{"compound": "amorphous In57Zn22Sn13Ga8 oxide", "method": "r2SCAN+rVV10", "remark": "a learned potential made the glass", "harmonic c_V at 100 K [J/g·K]": 0.177, "harmonic c_V at 150 K [J/g·K]": 0.256, "harmonic c_V at 200 K [J/g·K]": 0.315, "harmonic c_V at 250 K [J/g·K]": 0.359, "harmonic c_V at 300 K [J/g·K]": 0.389, "harmonic c_V at 400 K [J/g·K]": 0.428}
{"compound": "Hf0.58La0.21Si0.21O1.895 glass", "method": "r2SCAN+rVV10", "remark": "a learned potential made the glass", "harmonic c_V at 500 K [J/g·K]": 0.374, "harmonic c_V at 600 K [J/g·K]": 0.388}
{"compound": "Fe0.68Zr0.2Co0.12 glass", "method": "r²SCAN", "remark": "a learned potential made the glass", "harmonic c_V at 500 K [J/g·K]": 0.384, "harmonic c_V at 600 K [J/g·K]": 0.387}
{"compound": "Zn0.51In0.33Mg0.16O1.165 glass", "method": "r2SCAN+rVV10", "remark": "a learned potential made the glass", "harmonic c_V at 100 K [J/g·K]": 0.208, "harmonic c_V at 150 K [J/g·K]": 0.302, "harmonic c_V at 200 K [J/g·K]": 0.373, "harmonic c_V at 250 K [J/g·K]": 0.424, "harmonic c_V at 300 K [J/g·K]": 0.459, "harmonic c_V at 400 K [J/g·K]": 0.503}
{"compound": "Fe0.83Co0.05B0.12 glass", "method": "r²SCAN", "remark": "a learned potential made the glass", "harmonic c_V at 100 K [J/g·K]": 0.235, "harmonic c_V at 150 K [J/g·K]": 0.330, "harmonic c_V at 200 K [J/g·K]": 0.383, "harmonic c_V at 250 K [J/g·K]": 0.416, "harmonic c_V at 300 K [J/g·K]": 0.436, "harmonic c_V at 400 K [J/g·K]": 0.460}
{"compound": "Hf0.57La0.23Sr0.11Si0.09O1.775 glass", "method": "r2SCAN+rVV10", "remark": "a learned potential made the glass", "harmonic c_V at 500 K [J/g·K]": 0.357, "harmonic c_V at 600 K [J/g·K]": 0.368}
{"compound": "Ge0.11Si0.11As0.3Te0.48 glass", "method": "r2SCAN+rVV10", "remark": "a learned potential made the glass", "harmonic c_V at 100 K [J/g·K]": 0.186, "harmonic c_V at 150 K [J/g·K]": 0.218, "harmonic c_V at 200 K [J/g·K]": 0.235, "harmonic c_V at 250 K [J/g·K]": 0.244, "harmonic c_V at 300 K [J/g·K]": 0.249, "harmonic c_V at 400 K [J/g·K]": 0.255}
{"compound": "Ge0.08Te0.42Se0.5 glass", "method": "r2SCAN+rVV10", "remark": "a learned potential made the glass", "harmonic c_V at 100 K [J/g·K]": 0.195, "harmonic c_V at 150 K [J/g·K]": 0.221, "harmonic c_V at 200 K [J/g·K]": 0.233, "harmonic c_V at 250 K [J/g·K]": 0.240, "harmonic c_V at 300 K [J/g·K]": 0.243, "harmonic c_V at 400 K [J/g·K]": 0.247}